Computed values

In2Al10P4Bi3As5 [P1, no. 1]; MACE-MPA-0 (machine-learned potential); cell volume V (24 atoms): 607.5 Å³
hcp yttrium [P63/mmc, no. 194]; SCAN; cell volume (2 atoms): 66.34 Å³; volume per atom: 33.17 Å³
Rb3RhIrI9 [P-6m2, no. 187]; vdW-DF-cx; unit cell volume (Z = 2): 1059 Å³
GeCu2O4 [C2/c, no. 15]; HSE06; unit cell volume: 306.1 Å³; number of formula units Z: 4